First-principles data

NiO2, sheet | r2SCAN+D3(BJ) | IP 8.76 eV
rhombohedral AlFe4VSi2 (space group R-3m), (10-11) face, terminated by half a layer of Al, with Fe beneath, from the bulk band edges | HSE06 | surface IP 4.28 eV
orthorhombic AgYSrTe3 (space group Cmcm), (010) face, Sr-terminated, with 2 Te beneath, from the bulk band edges | HSE06 | surface IP 3.65 eV
tetragonal SnCaLi2O4 (space group I-42m), (001) face | r2SCAN | surface IP 5.43 eV
monoclinic Al2Sr3As4 (space group C2/c), (101) face, Al-terminated, with As beneath, from the bulk band edges | r2SCAN+rVV10 | surface IP 3.83 eV
monoclinic Cd3Se2S (space group Cc), (13-3) face, Cd3Se2S-terminated, with Cd3Se2S beneath, from the bulk band edges | r2SCAN+rVV10 | surface IP 6.08 eV
Ba3PbTe4 (space group Pmmm), (102) surface | r2SCAN+rVV10 | surface IP 4.62 eV
monoclinic TaScCa2O6 (space group P21/m), (010) face, Ca2O2-terminated, with 2 O beneath, from the bulk band edges | r2SCAN | surface IP 4.53 eV
monoclinic SmRb3P2S8 (space group P21), (10-1) face, Rb-terminated, with S beneath, from the bulk band edges | HSE06 (remark: 4f levels left out) | surface IP 4.81 eV
β-GaO2H, (010) face | r2SCAN | surface IP 5.52 eV
Sr6Sc2Al4O15 (space group C2), (100) surface, ending in O over O and SrScO, from the bulk band edges | HSE06 | surface IP 7.03 eV
orthorhombic BaCl2 (space group Pnma), (011) surface | r2SCAN | surface IP 7.31 eV